Simulation summary

1. KLaTi2O6 (I-42m): MACE-MPA-0 (machine-learned potential) cell volume 241.9 Å³, number of atoms in the cell 20
2. Ti7Ru5Os4Sb4 (R3m): r2SCAN meta-GGA cell volume (hexagonal axes) 972.0 Å³, number of atoms in the cell 60